1. Ag2MnF8 [C2/m]: r²SCAN+U E_above_hull 39 meV/atom, calculated density 4.86 g/cm3
2. ThCr2Si2-type PrNi2As2 [I4/mmm], (101) surface, ending in As over Ni: r²SCAN average surface stress (f$_{xx}$ + f$_{yy}$)/2 (positive in tension) 1.7 N/m
3. IrZn [P-6m2, hexagonal]: r²SCAN bandgap calculated with spin–orbit coupling (SOC) 0.00 eV
4. SrLaCu2Sb2 [P-3m1]: r²SCAN+rVV10 incompressibility 66 GPa
5. Mg(HSeO$_{3}$)$_{2}$ (magnesium hydrogen selenite) [P2$_{1}$/c, monoclinic]: r²SCAN highest lattice vibrational frequency 3043 cm^-1, frequency of the highest longitudinal optical (LO) mode at the Γ point 3043 cm^-1, average phonon frequency 603 cm^-1, Debye temperature Θ$_{D}$ based on the mean phonon frequency ⟨ω⟩ 1157 K, largest frequency gap in the phonon band structure 1568 cm^-1, zero-point energy 112.1 meV/atom
6. RbTlGeCl$_{5}$Br [Imm2, orthorhombic]: HSE calculated E$_{g}$ (direct) 2.854 eV
7. CoPt$_{2}$Zn [I4/mmm, tetragonal]: r²SCAN magnetisation μ$_{0M}$ 0.49 T, spin polarization at the Fermi level -30 %
8. La$_{2}$Pt$_{3}$Sn [P6$_{3}$/mmc, hexagonal]: r²SCAN bandgap calculated with spin–orbit coupling (SOC) 0.00 eV
9. Fm-3m MgS(100) on I-42m Cu2CdGeSe4(001): r²SCAN+rVV10 work of separation W$_{sep}$ 0.40 J/m^2, shortest interatomic distance across the interface 2.34 Å, interface dipole potential -0.65 eV
10. Cs$_{3}$AcO$_{3}$ [Imma, orthorhombic]: r²SCAN+rVV10 calculated lowest direct bandgap including spin-orbit interaction 1.36 eV
11. Li$_{2}$PdO$_{2}$ [Immm, orthorhombic], vacancy on the O sublattice: HSE charge-state transition level (+1/0) referenced to the VBM 0.40 eV, charge-state transition level (+1/0) under the CBM 2.80 eV, charge-state transition level (0/-1) referenced to the VBM 2.47 eV, charge-state transition level (0/-1) under the CBM 0.73 eV
12. Ba$_{2}$Y$_{2}$O$_{5}$ [C2/m, monoclinic], native O interstitial: the study of a defect (r²SCAN, against HSE06's band edges) formation energy of the defect with the Fermi level at mid-gap, under growth conditions that favour it 0.83 eV, energy to form the interstitial from its elemental reservoir at a mid-gap Fermi level -0.27 eV
13. Mo–Al metallic glass (72 at.% Mo and 28 at.% Al): r²SCAN (remark: a learned potential made the glass; some cells are partly ordered; this method failed its lab check) total thermal conductivity (T = 100 K) 2.20 W/m·K, total thermal conductivity (T = 150 K) 3.12 W/m·K, total thermal conductivity (T = 200 K) 3.99 W/m·K, total thermal conductivity (T = 250 K) 4.84 W/m·K, total thermal conductivity (T = 400 K) 7.38 W/m·K, total thermal conductivity (T = 500 K) 9.11 W/m·K
14. Ca2GeS3 [Immm], holes: HSE06 + spin-orbit coupling thermoelectric power (TEP) at 900 K with doping of 1e+18 per cubic centimetre 724 uV/K, thermoelectric power (TEP) at 900 K with doping of 1e+19 per cubic centimetre 526 uV/K, thermoelectric power (TEP) at 900 K with doping of 1e+20 per cubic centimetre 327 uV/K, thermoelectric power (TEP) at 900 K with doping of 1e+21 per cubic centimetre 126 uV/K
15. (0001)-oriented ScInO$_{3}$ surface [R-3, rhombohedral], In-terminated, with 3 O beneath: r²SCAN E$_{surf}$ 1.4 J/m^2
16. BaYPt2Zn2 [P-3m1]: r²SCAN incompressibility 72 GPa